{"compound": "CaMg4Au2", "space_group": "P42/mnm", "system": "(221) surface", "method": "DFT (r2SCAN)", "surface energy σ [J m-2]": 0.83}
{"compound": "CdPtPd2", "space_group": "Cmmm", "method": "DFT (r2SCAN)", "Pd 4d partial density of states at the Fermi level per eV per Pd atom": 0.52, "Pt 5d partial density of states at the Fermi level per eV per Pt atom": 1.03, "Cd 4d partial density of states at the Fermi level per eV per Cd atom": 0.007}
{"compound": "Zr4HfSc3N8", "space_group": "R-3m", "method": "DFT (r2SCAN)", "magnitude of CQ(Hf) [MHz]": 129, "highest nuclear quadrupole resonance frequency of hafnium [MHz]": 27.7}
{"compound": "MnCdCl6", "space_group": "R-3m", "method": "r2SCAN+U+rVV10", "me* [m0]": 6.90}
{"compound": "BiSnZnSb", "space_group": "R3m", "method": "r2SCAN+rVV10", "imaginary dielectric function ε2 (interband only) at 3 eV": 20, "imaginary dielectric function ε2 (interband only) at 5 eV": 7.3}
{"compound": "MgZnTe2", "space_group": "P-4m2", "method": "r2SCAN+rVV10", "theoretical energy band gap [eV]": 2.11}
{"compound": "BiTl2KI6", "space_group": "R3", "method": "r2SCAN+rVV10", "DOS-weighted average of E − E_VBM over occupied Bi 6s states [eV]": -10.20, "n(Bi 6p) per atom summed over filled states": 2.2, "n(I 5p) per atom summed over filled states": 5.3, "DOS-weighted average of E − E_VBM over occupied I 5p states [eV]": -1.27}
{"compound": "SnY3Rb3S8", "space_group": "R-3m", "method": "r2SCAN+rVV10 shifted to the HSE06 gap", "RI (long-wavelength limit)": 2.18, "high-frequency dielectric constant ε∞": 4.77, "n at 589 nm": 2.29, "optical anisotropy Δn in the long-wavelength limit": 0.144, "birefringence value (Δn) at λ = 589 nm": 0.147, "E_onset (direct absorption, α = 1/μm) [eV]": 1.78}
{"compound": "KMnSe2O8", "space_group": "P-1", "method": "DFT (r2SCAN)", "EFG Vzz (K) [×10²¹ V/m²]": -2.28, "(Vxx − Vyy)/Vzz at the K site": 0.18, "magnitude of CQ(K) [MHz]": 3.33, "highest nuclear quadrupole resonance frequency of potassium [MHz]": 1.67, "EFG Vzz (Mn) [×10²¹ V/m²]": -4.25, "(Vxx − Vyy)/Vzz at the Mn site": 0.27}
{"compound": "WHfSrO6", "space_group": "P-31c", "system": "600 K", "method": "DFT (r2SCAN)", "median free path ℓ of the phonons that carry heat [nm]": 12, "v_median of heat-carrying phonons [km/s]": 2.3, "τ_median of heat-conducting phonons [ps]": 4.3}
{"compound": "Cd3HgO4", "space_group": "Pmn21", "method": "r2SCAN with spin–orbit coupling", "remark": "The undoped crystal's own electrons and holes change the coefficient by 10 μV/K or more up to 10²⁰ per cm³ at 300 K, up to 10²⁰ at 600 K and up to 10²¹ at 900 K, and the second set's often at heavier doping and lower temperature too. Those values, of which some even have their sign reversed, hang on the gap, and on giving electrons and holes the same relaxation time. r2SCAN usually makes a gap too narrow. HSE06 gives these bands a gap of 0.56 eV", "intrinsic electrical conductivity in the c direction divided by the relaxation time at 300 K [×10¹⁸ per Ω m s]": 0.60, "intrinsic electrical conductivity in the c direction divided by the relaxation time at 600 K [×10¹⁸ per Ω m s]": 2.1, "intrinsic electrical conductivity in the c direction divided by the relaxation time at 900 K [×10¹⁸ per Ω m s]": 4.1}
{"compound": "Mg3Zr2", "space_group": "R-3m", "method": "DFT (r2SCAN)", "imaginary dielectric function ε2 (interband only) at 0.5 eV": 108, "imaginary dielectric function ε2 (interband only) at 0.75 eV": 97, "imaginary dielectric function ε2 (interband only) at 1 eV": 67, "imaginary dielectric function ε2 (interband only) at 1.25 eV": 52, "imaginary dielectric function ε2 (interband only) at 1.5 eV": 37, "imaginary dielectric function ε2 (interband only) at 2 eV": 21}
{"compound": "Mn4Al3", "system": "(001) film, about 10 Å thick ({100} on the underlying cubic axes), with In for the outermost Al", "method": "TASK", "net magnetic moment μ [Bohr magnetons per atom]": 1.86}
{"compound": "RuAl(110)/CaTiO3(100) interface", "method": "r2SCAN+rVV10", "remark": "this method failed a lab check: work of separation", "interface separation energy [J m-2]": 1.76}
{"compound": "SrPdSnGe2", "space_group": "I4mm", "method": "DFT (r2SCAN)", "hyperbolic bandwidth [eV]": 0.00, "average interband ε₂ between 800 and 2500 nm": 24}
{"compound": "Al3In2As3P2", "space_group": "Imm2", "system": "at p = 6 GPa", "method": "CHGNet 0.3.0 (machine-learned potential)", "average volume per atom [Å^3/atom]": 22.5}
{"compound": "Si(100)/As2Te3(001) interface", "method": "r2SCAN+rVV10 with HSE06 band edges", "valence band offset (Si relative to As2Te3) [eV]": -0.27, "conduction band offset (Si relative to As2Te3) [eV]": 0.18}
{"compound": "A15 Cr3Si", "system": "-3% biaxial (111) strain at constant perpendicular cell length", "method": "DFT (r2SCAN)", "density of states within about 0.2 eV of the Fermi energy [states/eV per atom]": 0.598, "mean in-plane stress σ∥ (positive = tensile) [GPa]": -22.34}
{"compound": "K2BO2(OH)", "space_group": "Pnma", "method": "DFT (r2SCAN)", "EFG Vzz (H) [×10²¹ V/m²]": 2.35, "(Vxx − Vyy)/Vzz at the H site": 0.05, "magnitude of CQ(H) [MHz]": 0.162, "highest nuclear quadrupole resonance frequency of hydrogen [MHz]": 0.124, "EFG Vzz (B) [×10²¹ V/m²]": 2.51, "(Vxx − Vyy)/Vzz at the B site": 0.68}
{"compound": "PbHf2SiO8", "space_group": "Cmm2", "method": "DFT-PBEsol", "remark": "doubtful", "static dielectric constant ε0": 31.3}
{"compound": "Zn2SiO4-I", "method": "hybrid DFT (HSE06)", "theoretical smallest direct gap [eV]": 4.78, "volumetric mass density [g/cm³]": 4.22, "energy relative to competing phases [meV atom⁻¹]": -42, "measured": "band gap = 5.4 eV (willemite), density = 4.2 g/cm³ (rhombohedral)"}
{"compound": "Ba2AlSi", "space_group": "P21/m", "method": "DFT (r2SCAN)", "EFG Vzz (Al) [×10²¹ V/m²]": 1.64, "(Vxx − Vyy)/Vzz at the Al site": 0.57, "magnitude of CQ(Al) [MHz]": 5.83, "highest nuclear quadrupole resonance frequency of aluminum [MHz]": 1.66, "EFG Vzz (Si) [×10²¹ V/m²]": -0.66, "(Vxx − Vyy)/Vzz at the Si site": 0.67}
{"compound": "Sr3GeO5", "space_group": "P4/ncc", "system": "As on the Ge site, at the allowed chemical potentials that minimize its formation energy", "method": "r2SCAN with HSE06 band edges", "charge-state +1 formation energy (EF at the VB maximum) [eV]": -2.21, "charge-state -1 formation energy (EF at the VB maximum) [eV]": 4.11}
{"compound": "TaMo3W2Al2", "space_group": "I4mm", "method": "DFT (r2SCAN)", "B0 [GPa]": 220}